Calculated properties

SCAN predicts that In5P4Sb (I-4m2, no. 119) ((001) biaxial strain, ε = -3%) has a computed band gap of 0.20 eV. r2SCAN meta-GGA gives AuMg4 (I4/m, no. 87) a colour CIELAB (L*) of 93, a colour CIELAB (a*) of -1, a colour CIELAB (b*) of -1 and a colour CIELAB (C*) of 2. r2SCAN with HSE06 band edges predicts that Y vacancy in YScO3 (Ibca) (site 8d at 0.25 0.03 0) (remark: further charges may be stable) has a transition level above valence band (+2/+1) of 0.96 eV, a transition level below conduction band (+2/+1) of 4.66 eV, a transition level above valence band (+1/0) of 1.00 eV, a transition level below conduction band (+1/0) of 4.62 eV, a transition level above valence band (0/-2) of 1.69 eV and a transition level below conduction band (0/-2) of 3.93 eV. the RPA on the volume (on r2SCAN's orbitals) predicts that Cs2PtI4Cl2 (P42/mnm) has a volume by the RPA of 37.52 Å³ per atom. r2SCAN meta-GGA gives As3Ga3Y10 (P-62m, no. 189) an electrons per atom (filled shells, Y 4d) of 2.0, a band centre from the Fermi level (filled shells, Y 4d) of -1.79 eV, an electrons per atom (filled shells, Ga 4s) of 1.2, a band centre from the Fermi level (filled shells, Ga 4s) of -6.11 eV, an electrons per atom (filled shells, Ga 4p) of 2.6 and a band centre from the Fermi level (filled shells, Ga 4p) of -1.36 eV. SevenNet-l3i5 (machine-learned potential) predicts that CoNiPt2 (P4/mmm, no. 123) has a volume of 13.4 Å³/atom. r2SCAN meta-GGA gives Cu5Pt4Rh (P-1, no. 2) a plasma frequency of 3.33 eV, a rms Fermi velocity of 3.12 ×10⁵ m/s, a resistivity times mean free path of 16.0 ×10⁻¹⁶ Ω m², a lowest plasma frequency of 2.56 eV, a highest plasma frequency of 3.91 eV and a resistivity times mean free path along best axis of 12.4 ×10⁻¹⁶ Ω m². r2SCAN+U gives Co2O5P (C2/c, no. 15) a bulk over shear modulus of 1.97, a longitudinal sound speed of 7.70 km/s, a transverse sound speed of 4.24 km/s, a mean sound speed of 4.72 km/s, a Debye temperature of 635 K and a minimum lattice thermal conductivity of 1.8 W/(m K). r2SCAN+rVV10 with HSE06 band edges gives NdOBr (001) (P4/nmm)/Zn2SnO4 (010) (Imma) [spinel (110)] (remark: 4f levels left out) a valence offset (film less substrate) of -1.56 eV and a conduction offset (film less substrate) of 1.12 eV. r2SCAN meta-GGA predicts that Au6InPt (Amm2, no. 38) has an interband ε2 (0.5 eV) of 55, an interband ε2 (0.75 eV) of 39, an interband ε2 (1 eV) of 36, an interband ε2 (1.25 eV) of 35, an interband ε2 (1.5 eV) of 20 and an interband ε2 (2 eV) of 12. HSE06 hybrid DFT gives the (001) surface of CaFe3O5 (Cmcm) (ending in half a plane of Fe over O, from the bulk band edges) a surface ionization energy of 4.77 eV. r2SCAN meta-GGA gives Ba2Fe2OS2F2 (I4/mmm) (at 300 K) a lattice thermal conductivity within one 100 nm grain (a) of 2.9 W/(m K), a lattice thermal conductivity within one 100 nm grain (b) of 2.9 W/(m K) and a lattice thermal conductivity within one 100 nm grain (c) of 1.2 W/(m K). r2SCAN meta-GGA predicts that Cu4MnSn (F-43m, no. 216) has an elastic constant (C11) of 199 GPa, an elastic constant (C12) of 90.1 GPa and an elastic constant (C44) of 69.6 GPa. a learned potential (on structures that it relaxed and DFT didn't) gives LaFeGe2O7 (C2) (ion: Cu, by: interstitial, directions: 1) a migration barrier for interstitial Cu along the easiest path, by a learned potential of 0.66 eV. r2SCAN+rVV10 gives F2O3Os (P21/c, no. 14) a distance to the next valence band of 0.00 eV. N12-SX gives a Cd2P2Ra(11-20) slab (P-3m1, no. 164) (11.0-Å-thick slab) a computed band gap of 1.19 eV. r2SCAN meta-GGA gives CoFeP2Zr4 (Pm, no. 6) a log moment slope with log volume of 2.35 and a hydrostatic bulk modulus of 150 GPa. HSE06 hybrid DFT predicts that the Ti(Hf)–Al(Hf) center in o-HfO2 (Pca21, no. 29) (remark: Al_Hf–Ti_Hf(-8) may not be converged; some electrons of Al_Hf–Ti_Hf(-8) may be the host's own) has a net spin moment (charge -8) of 1 μB. r2SCAN+D3(BJ) gives BiO3Sb (Pna21, no. 33) (remark: doubtful: it includes the strain energy of another functional's geometry) an energy of formation of -1.38 eV/atom. PET-OMAD-S (machine-learned potential) gives Mg2Zn4Se5Te (Cm) a shear modulus (Hill average) of 20.76 GPa, a Young's modulus (Hill average) of 55.10 GPa, a Poisson's ratio (Hill average) of 0.327, a longitudinal speed of sound in a polycrystal of 4.151 km/s, a transverse speed of sound in a polycrystal of 2.103 km/s and an elastic Debye temperature of 241.5 K. r2SCAN+SOC gives Ba2SrIrO6 (Fm-3m) a computed band gap of 0.36 eV. r2SCAN meta-GGA predicts that NPZnZr (R-3m, no. 166) has an energy of formation of -1.10 eV/atom. DFT-LDA predicts that LaFe2Ge2 (I4/mmm) has a lowest optical phonon at the zone centre (negative if imaginary) of 126.6 cm⁻¹. r2SCAN meta-GGA predicts that Cr6SiW (Pm-3, no. 200) has a Poisson's ratio (Hill average) of 0.313, a longitudinal speed of sound in a polycrystal of 6.804 km/s, a transverse speed of sound in a polycrystal of 3.553 km/s and an elastic Debye temperature of 515.2 K. r2SCAN+rVV10 predicts that S4SnW (P2/m, no. 10) has a lowest optical phonon at the zone centre (negative if imaginary) of -40.22 cm⁻¹. r2SCAN+rVV10 predicts that Tl4BiSc3Te8 (R-3m) has a field gradient Vzz (Bi) of -8.14 ×10²¹ V/m², a field gradient's asymmetry (Bi) of 0.00, a quadrupole coupling size (Bi) of 83.0 MHz, a highest NQR line (Bi) of 13.8 MHz, a field gradient Vzz (Sc) of -0.35 ×10²¹ V/m² and a field gradient's asymmetry (Sc) of 0.67. r2SCAN+U gives V2SiO5 (Fddd) an energy of formation of -2.75 eV/atom. r2SCAN+rVV10 predicts that AlLa3MgSe7 (P63, no. 173) has a computed least direct gap slope with log volume of 3.33 eV and a hydrostatic bulk modulus of 52.4 GPa. r2SCAN meta-GGA predicts that InLaRh4 (F-43m, no. 216) has a colour CIELAB (L*) of 85, a colour CIELAB (a*) of -4, a colour CIELAB (b*) of 5 and a colour CIELAB (C*) of 6. r2SCAN meta-GGA gives H(i)^× in Ag3Au2La3 (P-62m, no. 189) (relative to the pure elements, supercell of 24 atoms) a defect formation energy of -0.46 eV. DFT (PBEsol) predicts that FGeLaN2 (Cmcm, no. 63) (-2.4% strain along the [100] axis, no transverse cell relaxation) has a lowest optical phonon at the zone centre (negative if imaginary) of -58.06 cm⁻¹. r2SCAN meta-GGA gives Ir2LaSn4 (Pnma, no. 62) an electrons per atom (filled shells, La 5d) of 2.4, a band centre from the Fermi level (filled shells, La 5d) of -3.14 eV, an electrons per atom (filled shells, La 4f) of 0.2, a band centre from the Fermi level (filled shells, La 4f) of -1.87 eV, an electrons per atom (filled shells, Ir 5d) of 8.2 and a band centre from the Fermi level (filled shells, Ir 5d) of -2.88 eV.